Calculated properties

ordered CaTe$_{0.5}$S$_{0.5}$ in R-3m was studied in DFT-HSE06, where its calculated minimum vertical gap between the valence and conduction bands equals 3.11 eV, its calculated fundamental gap including spin–orbit effects equals 1.86 eV and its calculated minimum direct band gap with spin-orbit coupling equals 3.03 eV. Within DFT-r2SCAN, lanthanum iridium gallium germanide (La$_{2}$Ir$_{4}$Ga$_{3}$Ge) in P-4m2 is found to have a Bader partial charge averaged over La sites of 1.67 e, a Bader partial charge averaged over Ir sites of -1.23 e, a Bader partial charge averaged over Ga sites of 0.45 e and a Bader partial charge averaged over Ge sites of 0.26 e. Within DFT-r2SCAN, barium hafnium oxide (Ba$_{3}$Hf$_{2}$O$_{7}$) in I4/mmm is found to have a driving force (−ΔE) for reaction with solid Si of 0.71 eV per Si atom and a first-step silicon uptake by weight of starting material of 1.9 %. Within DFT-HSE06, Ga$_{2}$Al$_{2}$B$_{3}$As$_{7}$ in R3m (10 GPa) is found to have a calculated lowest direct band-gap energy E$_{dir}$ of 1.077 eV.